First-principles data

When rutile-type manganese difluoride (temperature: 300) is calculated with DFT-r2SCAN, the four-phonon (4ph) share of scattering among the phonons responsible for heat transport at 300 K from the Peierls–Boltzmann equation in r2SCAN is 16.0 % and the Λ at κ_cum/κL = 0.5 (r2SCAN phonon BTE, 300 K) is 10.8 nm.